At the DFT (r2SCAN) level, Ba3MgNb2O9 [P-3m1] (at 600 K) shows a median free path (heat carriers) of 14 nm, a median speed (heat carriers) of 3.0 km/s and a median lifetime (heat carriers) of 4.0 ps. At the DFT (r2SCAN) level, ZnTi₄ [I4/mmm] (biaxially strained by +1.2% in the (100) plane) shows a lowest optical phonon at the zone centre (negative if imaginary) of 118.8 cm⁻¹. According to DFT (r2SCAN), Ca₃BCNCl₂ [Pnma] has a highest phonon frequency of 1626 cm-1, a highest longitudinal phonon frequency at gamma of 1626 cm-1, a mean phonon frequency of 335 cm-1, a Debye temperature of the mean phonon frequency of 642 K, a widest phonon gap of 526 cm-1 and a zero point energy of 62.2 meV/atom. At the r²SCAN + spin-orbit coupling level, AuLaBaSe₂S [Cmcm] shows a undoped Seebeck coefficient (a, 900 K) of -292 μV/K and a undoped Seebeck coefficient (c, 900 K) of -373 μV/K.